Simulation summary

hexagonal Gd2O3 in P-3m1 / HSE06 (remark: other calculations of this phase find no net moment) / magnetic moment 14.0 μB per formula unit